DFT results

Q: What does GGA-PBEsol give for FeBr<sub>2</sub> (P-3m1)?
A: The cell volume is 72.78 Å³, the number of atoms in the cell is 3 and the volume per atom is 24.26 Å³.

Q: What does r2SCAN+rVV10 give for BiCu<sub>2</sub>V (P-3)?
A: The cell volume is 1286 Å³ and the number of formula units Z is 18.

Task: estimate the GGA-PBE result for CaC<sub>2</sub>O<sub>4</sub>F<sub>2</sub> (Fdd2).
Answer: cell volume (Z = 8) 1072 Å³

Task: estimate the PET-OMAD-S (machine-learned potential) result for W<sub>2</sub>O<sub>3</sub>S<sub>3</sub> (Cmmm).
Answer: cell volume 298.8 Å³ and number of atoms in the cell 16

Q: What does MS0 give for SnMg<sub>2</sub>Se<sub>4</sub> (Fd-3m)?
A: The cell volume (Z = 8) is 1394 Å³ and the volume per atom is 24.89 Å³.

Q: What does HSE give for TiSrBaSe<sub>4</sub> (P2<sub>1</sub>/m)?
A: The cell volume (14 atoms) is 429.0 Å³.

Task: estimate the GGA-PBEsol result for Ta<sub>2</sub>CuSb<sub>3</sub> (P-4m2).
Answer: cell volume 115.5 Å³ and number of formula units Z 1

Q: What does MACE-MPA-0 (machine-learned potential) give for RuY<sub>2</sub>LiO<sub>6</sub> (P2<sub>1</sub>/c)?
A: The cell volume is 231.1 Å³ and the number of atoms in the cell is 20.

Task: estimate the r²SCAN result for NiCaOS (Cmc2<sub>1</sub>).
Answer: cell volume 251.0 Å³, number of formula units Z 4 and volume per atom 15.69 Å³

Q: What does r²SCAN give for Hf2MnIr2NiAl2 (P-4m2)?
A: The cell volume (Z = 1) is 117.8 Å³ and the volume per atom is 14.73 Å³.

Q: What does r²SCAN give for ordered Ba<sub>0.75</sub>Ca<sub>0.25</sub>S (Cmmm)?
A: The cell volume is 490.6 Å³ and the number of atoms in the cell is 16.

Q: What does GGA-PBEsol give for Ge<sub>2</sub>HfSnO<sub>6</sub> (P4/mmm)?
A: The cell volume is 131.6 Å³ and the number of formula units Z is 1.

Q: What does r2SCAN+U give for PuCrCsCl<sub>6</sub> (C2)?
A: The cell volume (18 atoms) is 635.8 Å³.

Q: What does r²SCAN give for Ta3Au2C (P3m1)?
A: The cell volume (6 atoms) is 95.88 Å³.

Q: What does r²SCAN give for CaLaAlO4 (I4mm)?
A: The cell volume (14 atoms) is 169.1 Å³ and the volume per atom is 12.08 Å³.

Task: estimate the MACE-MPA-0 (machine-learned potential) result for In4GaScN6 (Pmm2).
Answer: cell volume (Z = 1) 181.4 Å³ and volume per atom 15.12 Å³

Q: What does PBE+U give for MnRb<sub>2</sub>I<sub>6</sub>O<sub>18</sub> (R-3)?
A: The cell volume (hexagonal axes, 81 atoms) is 1366 Å³.

Q: What does r2SCAN+rVV10 give for NbTlO<sub>2</sub>F<sub>2</sub> (P31m)?
A: The cell volume (18 atoms) is 292.5 Å³.

Task: estimate the HSE result for BaHgSe2 (Pmc21).
Answer: cell volume 509.8 Å³, number of formula units Z 4 and volume per atom 31.86 Å³

Task: estimate the GGA-PBEsol result for AgLiF<sub>4</sub> (P2<sub>1</sub>/c).
Answer: cell volume 321.3 Å³ and number of atoms in the cell 24

Q: What does r²SCAN give for TaTi<sub>4</sub>C<sub>5</sub> (I4/m)?
A: The cell volume (20 atoms) is 206.9 Å³.

Q: What does r²SCAN give for Al<sub>2</sub>GaY<sub>5</sub>Si<sub>7</sub> (P-6m2)?
A: The cell volume (15 atoms) is 294.6 Å³.

Task: estimate the HSE result for SiAs (I4mm).
Answer: cell volume 72.92 Å³, number of atoms in the cell 4 and volume per atom 18.23 Å³

Q: What does PBE+D3(BJ) give for TaBiC<sub>2</sub> (P3m1)?
A: The cell volume (Z = 3) is 208.3 Å³.

Q: What does r2SCAN-L give for In3GaP2As2 (Amm2)?
A: The cell volume is 413.3 Å³, the number of atoms in the cell is 16 and the volume per atom is 25.83 Å³.

Q: What does r²SCAN give for SnIn<sub>2</sub>GeAs<sub>2</sub> (P1)?
A: The cell volume (6 atoms) is 154.5 Å³.

Task: estimate the PBE+D3(BJ) result for BiTe (P-3m1).
Answer: cell volume (12 atoms) 404.0 Å³

Task: estimate the GGA-PBEsol result for CuMoTiHf (F-43m).
Answer: cell volume (Z = 4) 253.0 Å³ and volume per atom 15.81 Å³

Task: estimate the HISS result for UNa<sub>2</sub>O<sub>3</sub> (C2/m).
Answer: cell volume (24 atoms) 340.4 Å³

Q: What does r2SCAN+U give for Mn<sub>6</sub>BaO<sub>12</sub> (C2/m)?
A: The cell volume (76 atoms) is 846.6 Å³.

Task: estimate the r2SCAN+rVV10 result for BiAg<sub>3</sub>Cs<sub>3</sub>As (R3m).
Answer: cell volume (hexagonal axes, Z = 3) 839.8 Å³ and volume per atom 34.99 Å³

Task: estimate the PET-OMat-S (machine-learned potential) result for ordered PbS<sub>0.8</sub>Te<sub>0.2</sub> (I-4m2).
Answer: cell volume 772.1 Å³, number of atoms in the cell 20 and volume per atom 38.60 Å³